Formula  Space group  System  Functional  Remark  Result
(110) eta-Ti4Ni2O surface  -  2 Ti termination above TiO and, on the other side, Ni termination above Ti3Ni2O  r2SCAN meta-GGA  -  average surface energy 2.45 J m⁻²; mean tensile surface stress averaged over in-plane directions 1.9 N/m
rhombohedral rubidium protactinium arsenide RbPaAs2  R-3m  -  r²SCAN+rVV10  -  distance to the convex hull 0.0 meV atom⁻¹; atomisation energy per atom 4.43 eV/atom; density 6.24 g/cm^3; formation energy per atom including spin-orbit coupling -1.000 eV/atom
orthorhombic Cu2CdSiTe2Se2  Fmm2  point defect Al_Si  r²SCAN+rVV10 with HSE06 band edges  -  (0/-) level relative to the valence band maximum 0.04 eV; (0/-) level's depth below the conduction band minimum 1.14 eV
Ta5NbC3  P3m1  -  r2SCAN meta-GGA  -  calculated band-gap energy 0.00 eV
Zn7S3Se4  R3m  Bi substituting for Se (site 2 of 4), 1 in 12  optB88-vdW+U  doubtful: the moment doesn't fit the electron count, so bands are partly filled on this k-mesh  net spin magnetic moment per cell 0.556 Bohr magnetons; maximum site-projected spin moment 0.154 Bohr magnetons
Bi2In3S7  Cmc21  -  r²SCAN+rVV10  -  6s-projected local density of states at the Fermi level per eV per bismuth atom 0.005; 6p-projected local density of states at the Fermi level per eV per bismuth atom 0.22; 5s-projected local density of states at the Fermi level per eV per indium atom 0.41; 5p-projected local density of states at the Fermi level per eV per indium atom 0.086; 3p-projected local density of states at the Fermi level per eV per sulfur atom 0.17
monoclinic yttrium aluminum selenide YAlSe3  Pm  -  HSE06 hybrid DFT  -  calculated band-gap energy 2.43 eV
monoclinic bismuth indium selenide BiInSe2  C2/m  -  r²SCAN+rVV10  -  density of states at the Fermi level with spin-orbit coupling 0.04 per eV per atom
Ba2NF  R-3m  (0001) surface, ending in half a plane of F over Ba  r2SCAN meta-GGA  -  F surface-atom displacement along the outward normal, referenced to the slab center -0.49 Å
Mn2Rh3Ge  P63/mmc  -  DFT (PBEsol)  not the ground state  volume 14.7 Å3/atom
Rb2NaYbBr6  Fm-3m  -  r²SCAN+rVV10  -  magnetic moment per atom 0.00 μB per atom
tetragonal Mg-Cr-Rh compound MgCrRh14  P4/mmm  -  r2SCAN meta-GGA  -  density of states at the Fermi level 1.03 per eV per atom
LiRhS2  P-3m1  -  DFT-LDA  -  average electron effective mass 0.59 m_e
triclinic C12H15F3N4O2Sn  P-1  -  r²SCAN+rVV10  -  enthalpy of formation -0.44 eV/atom
melt-quenched amorphous SnO2-In2O3-Ga2O3 (27.1 mol% In2O3 and 11.8 mol% Ga2O3, balance SnO2)  -  -  r2SCAN meta-GGA  a learned potential made the glass  total dielectric constant (electronic + ionic) 13.616
monoclinic Sr-Pt-Sn compound SrPtSn  C2/m  119Sn Mössbauer spectrum  r2SCAN meta-GGA  -  Sn Mössbauer isomer shift with respect to CaSnO3 or SnO2 1.93 mm/s; tin quadrupole splitting Δ -1.49 mm/s; main component Vzz of the EFG tensor at Sn 15.9 ×10²¹ V/m²; asymmetry parameter of the electric field gradient at Sn 0.91